double perovskite NiMnSc2O6
functional: r2SCAN+U
effective density of valence states at 300 K: 9.6e+19 per cm³
distance to the next valence band of its spin: 0.00 eV
distance to the valence top of the other spin: 0.51 eV

Na2LiRuF6 (P21/c)
functional: r²SCAN
effective density of valence states at 300 K: 2e+21 per cm³
distance to the next valence band of its spin: 0.00 eV
distance to the valence top of the other spin: 0.37 eV

KGeVS3 (P21/m)
functional: r²SCAN
effective density of valence states at 300 K: 3.2e+19 per cm³
distance to the next valence band of its spin: 0.44 eV
distance to the valence top of the other spin: 0.14 eV

CaPb2PuO6 (P21/c)
functional: r²SCAN
effective density of valence states at 300 K: 1.8e+20 per cm³
distance to the next valence band of its spin: 0.07 eV
distance to the valence top of the other spin: 0.65 eV